crystal & symmetry & theory & result \\
\hline
Zn₃In₂Ga₄ & Fmmm, No. 69 & r²SCAN & indium electric field gradient (V_zz) 4.53 ×10²¹ V/m²; (V_xx − V_yy)/V_zz at the In site 0.24; In quadrupolar coupling constant C_Q (absolute value) 84.6 MHz; highest NQR transition frequency for In 14.0 MHz; gallium electric field gradient (V_zz) -4.18 ×10²¹ V/m²; (V_xx − V_yy)/V_zz at the Ga site 0.70 \\
Sc₃Mg₃Pd₂Au & P-62m, No. 189 & r²SCAN & scandium electric field gradient (V_zz) 1.18 ×10²¹ V/m²; (V_xx − V_yy)/V_zz at the Sc site 0.38; Sc quadrupolar coupling constant C_Q (absolute value) 6.28 MHz; highest NQR transition frequency for Sc 1.33 MHz; magnesium electric field gradient (V_zz) -0.37 ×10²¹ V/m²; (V_xx − V_yy)/V_zz at the Mg site 0.82 \\
Pd₉InSn₂ & P4/mmm, No. 123 & r²SCAN & indium electric field gradient (V_zz) 0.79 ×10²¹ V/m²; (V_xx − V_yy)/V_zz at the In site 0.00; In quadrupolar coupling constant C_Q (absolute value) 14.7 MHz; highest NQR transition frequency for In 2.45 MHz; tin electric field gradient (V_zz) -0.28 ×10²¹ V/m²; (V_xx − V_yy)/V_zz at the Sn site 0.00 \\
Y₅In₂Ga & Pbam, No. 55 & r²SCAN & indium electric field gradient (V_zz) 12.0 ×10²¹ V/m²; (V_xx − V_yy)/V_zz at the In site 0.16; In quadrupolar coupling constant C_Q (absolute value) 223 MHz; highest NQR transition frequency for In 37.1 MHz; gallium electric field gradient (V_zz) 5.28 ×10²¹ V/m²; (V_xx − V_yy)/V_zz at the Ga site 0.52 \\
Li₃Sc₃TiTe₈ & R-3m, No. 166 & r²SCAN+rVV10 & lithium electric field gradient (V_zz) 0.013 ×10²¹ V/m²; (V_xx − V_yy)/V_zz at the Li site 0.73; Li quadrupolar coupling constant C_Q (absolute value) 0.012 MHz; highest NQR transition frequency for Li 0.007 MHz; scandium electric field gradient (V_zz) -0.72 ×10²¹ V/m²; (V_xx − V_yy)/V_zz at the Sc site 0.19 \\
LiBC₂O₄F₂ & Cmcm, No. 63 & r²SCAN & lithium electric field gradient (V_zz) -0.036 ×10²¹ V/m²; (V_xx − V_yy)/V_zz at the Li site 0.41; Li quadrupolar coupling constant C_Q (absolute value) 0.035 MHz; highest NQR transition frequency for Li 0.018 MHz; boron electric field gradient (V_zz) 0.48 ×10²¹ V/m²; (V_xx − V_yy)/V_zz at the B site 0.06 \\
C₂₄H₂₀Cd₂Cl₂N₁₂O₂ & P-1, No. 2 & r²SCAN+rVV10 & chlorine electric field gradient (V_zz) 8.29 ×10²¹ V/m²; (V_xx − V_yy)/V_zz at the Cl site 0.18; Cl quadrupolar coupling constant C_Q (absolute value) 16.4 MHz; highest NQR transition frequency for Cl 8.23 MHz \\
Ba₃S₂ & R-3m, No. 166 & r²SCAN+rVV10 & sulfur electric field gradient (V_zz) 0.26 ×10²¹ V/m²; (V_xx − V_yy)/V_zz at the S site 0.00; S quadrupolar coupling constant C_Q (absolute value) 0.435 MHz; highest NQR transition frequency for S 0.218 MHz \\
K₃USi₂O₈ & P-3m1, No. 164 & r²SCAN+U & silicon electric field gradient (V_zz) -4.05 ×10²¹ V/m²; (V_xx − V_yy)/V_zz at the Si site 0.00 \\
Sr₆Ca₂La & P-1, No. 2 & r²SCAN & lanthanum electric field gradient (V_zz) 1.29 ×10²¹ V/m²; (V_xx − V_yy)/V_zz at the La site 0.79; La quadrupolar coupling constant C_Q (absolute value) 6.43 MHz; highest NQR transition frequency for La 1.29 MHz \\
AlGeI & Cmcm & r²SCAN+rVV10 & aluminum electric field gradient (V_zz) -5.81 ×10²¹ V/m²; (V_xx − V_yy)/V_zz at the Al site 0.43; Al quadrupolar coupling constant C_Q (absolute value) 20.6 MHz; highest NQR transition frequency for Al 5.97 MHz; germanium electric field gradient (V_zz) -7.33 ×10²¹ V/m²; (V_xx − V_yy)/V_zz at the Ge site 0.69 \\
MoPd3 & Pmmn & r²SCAN & molybdenum electric field gradient (V_zz) -1.07 ×10²¹ V/m²; (V_xx − V_yy)/V_zz at the Mo site 0.53; Mo quadrupolar coupling constant C_Q (absolute value) 0.571 MHz; highest NQR transition frequency for Mo 0.163 MHz \\
MgPd₅As₂ & C2/m, No. 12 & r²SCAN & magnesium electric field gradient (V_zz) 2.58 ×10²¹ V/m²; (V_xx − V_yy)/V_zz at the Mg site 0.53; Mg quadrupolar coupling constant C_Q (absolute value) 12.4 MHz; highest NQR transition frequency for Mg 3.54 MHz; arsenic electric field gradient (V_zz) -2.17 ×10²¹ V/m²; (V_xx − V_yy)/V_zz at the As site 0.41 \\
Rb₃PrAc₂Se₆ & C2/m, No. 12 & r²SCAN+rVV10 & actinium electric field gradient (V_zz) 10.3 ×10²¹ V/m²; (V_xx − V_yy)/V_zz at the Ac site 0.18 \\
LaRh₃BAs & Cmcm, No. 63 & r²SCAN & lanthanum electric field gradient (V_zz) -5.63 ×10²¹ V/m²; (V_xx − V_yy)/V_zz at the La site 0.84; La quadrupolar coupling constant C_Q (absolute value) 28.1 MHz; highest NQR transition frequency for La 5.56 MHz; boron electric field gradient (V_zz) 0.53 ×10²¹ V/m²; (V_xx − V_yy)/V_zz at the B site 0.44 \\
TlCuScS₃ & P2₁/m, No. 11 & r²SCAN & thallium electric field gradient (V_zz) -4.87 ×10²¹ V/m²; (V_xx − V_yy)/V_zz at the Tl site 0.03; copper electric field gradient (V_zz) -5.86 ×10²¹ V/m²; (V_xx − V_yy)/V_zz at the Cu site 0.49; Cu quadrupolar coupling constant C_Q (absolute value) 31.2 MHz; highest NQR transition frequency for Cu 16.2 MHz \\
NiCu₂ & Pnma, No. 62 & r²SCAN & nickel electric field gradient (V_zz) 0.30 ×10²¹ V/m²; (V_xx − V_yy)/V_zz at the Ni site 0.64; Ni quadrupolar coupling constant C_Q (absolute value) 1.16 MHz; highest NQR transition frequency for Ni 0.616 MHz \\
Ni₉Ge₂Sb & P4/mmm, No. 123 & r²SCAN & germanium electric field gradient (V_zz) -0.59 ×10²¹ V/m²; (V_xx − V_yy)/V_zz at the Ge site 0.00; Ge quadrupolar coupling constant C_Q (absolute value) 2.79 MHz; highest NQR transition frequency for Ge 0.465 MHz; antimony electric field gradient (V_zz) 3.25 ×10²¹ V/m²; (V_xx − V_yy)/V_zz at the Sb site 0.00 \\
BaAu₃Bi & C2/m, No. 12 & r²SCAN+rVV10 & barium electric field gradient (V_zz) 6.30 ×10²¹ V/m²; (V_xx − V_yy)/V_zz at the Ba site 0.49; Ba quadrupolar coupling constant C_Q (absolute value) 36.0 MHz; highest NQR transition frequency for Ba 18.7 MHz; bismuth electric field gradient (V_zz) -65.0 ×10²¹ V/m²; (V_xx − V_yy)/V_zz at the Bi site 0.03 \\
Y₂Nb₃Ge₄ & Pnma, No. 62 & r²SCAN & yttrium electric field gradient (V_zz) -2.21 ×10²¹ V/m²; (V_xx − V_yy)/V_zz at the Y site 0.49 \\
Sc₆WO₁₂ & R-3, No. 148 & r²SCAN & scandium electric field gradient (V_zz) -5.49 ×10²¹ V/m²; (V_xx − V_yy)/V_zz at the Sc site 0.54; Sc quadrupolar coupling constant C_Q (absolute value) 29.2 MHz; highest NQR transition frequency for Sc 6.07 MHz; tungsten electric field gradient (V_zz) 12.9 ×10²¹ V/m²; (V_xx − V_yy)/V_zz at the W site 0.00 \\
Mg₃MoH₆ & R-3, No. 148 & r²SCAN & magnesium electric field gradient (V_zz) -1.36 ×10²¹ V/m²; (V_xx − V_yy)/V_zz at the Mg site 0.64; Mg quadrupolar coupling constant C_Q (absolute value) 6.55 MHz; highest NQR transition frequency for Mg 1.84 MHz \\
SrTb₂O₄ & Pnma, No. 62 & r²SCAN & strontium electric field gradient (V_zz) 2.23 ×10²¹ V/m²; (V_xx − V_yy)/V_zz at the Sr site 0.52; Sr quadrupolar coupling constant C_Q (absolute value) 16.5 MHz; highest NQR transition frequency for Sr 2.68 MHz \\
Rb3Ag2FeF9 & P-3m1 & r²SCAN+U & silver electric field gradient (V_zz) -0.20 ×10²¹ V/m²; (V_xx − V_yy)/V_zz at the Ag site 0.00; iron electric field gradient (V_zz) 0.34 ×10²¹ V/m²; (V_xx − V_yy)/V_zz at the Fe site 0.00 \\
Na2AmCl6 & P42/mnm & r²SCAN+rVV10 & sodium electric field gradient (V_zz) 0.138 ×10²¹ V/m²; (V_xx − V_yy)/V_zz at the Na site 0.37; Na quadrupolar coupling constant C_Q (absolute value) 0.348 MHz; highest NQR transition frequency for Na 0.178 MHz \\
Cs₃Au₃Tl & C2/m, No. 12 & r²SCAN & thallium electric field gradient (V_zz) 17.5 ×10²¹ V/m²; (V_xx − V_yy)/V_zz at the Tl site 0.26 \\
Ni2Ru4Pt3 & C2/m & r²SCAN & nickel electric field gradient (V_zz) -1.92 ×10²¹ V/m²; (V_xx − V_yy)/V_zz at the Ni site 0.59; Ni quadrupolar coupling constant C_Q (absolute value) 7.50 MHz; highest NQR transition frequency for Ni 3.96 MHz \\
ordered SrPt₂In₀.₅Ga₁.₅ & P-4m2, No. 115 & r²SCAN & strontium electric field gradient (V_zz) 2.05 ×10²¹ V/m²; (V_xx − V_yy)/V_zz at the Sr site 0.03; Sr quadrupolar coupling constant C_Q (absolute value) 15.1 MHz; highest NQR transition frequency for Sr 2.52 MHz; indium electric field gradient (V_zz) -2.33 ×10²¹ V/m²; (V_xx − V_yy)/V_zz at the In site 0.00 \\
Ba2UO2(PO4)2 & P-1 & r²SCAN & uranium electric field gradient (V_zz) 81.7 ×10²¹ V/m²; (V_xx − V_yy)/V_zz at the U site 0.31 \\
C₁₄H₉ClN₂ & P2₁, No. 4 & r²SCAN+rVV10 & chlorine electric field gradient (V_zz) 35.2 ×10²¹ V/m²; (V_xx − V_yy)/V_zz at the Cl site 0.12; Cl quadrupolar coupling constant C_Q (absolute value) 69.4 MHz; highest NQR transition frequency for Cl 34.8 MHz \\
C₉H₉Cl₂NO & P-1, No. 2 & r²SCAN+rVV10 & oxygen electric field gradient (V_zz) -14.8 ×10²¹ V/m²; (V_xx − V_yy)/V_zz at the O site 0.20; O quadrupolar coupling constant C_Q (absolute value) 9.17 MHz; highest NQR transition frequency for O 2.73 MHz; nitrogen electric field gradient (V_zz) -13.2 ×10²¹ V/m²; (V_xx − V_yy)/V_zz at the N site 0.69 \\
SrCa3Cu & Pm-3m & r²SCAN & strontium electric field gradient (V_zz) 0.00 ×10²¹ V/m²; copper electric field gradient (V_zz) 0.00 ×10²¹ V/m² \\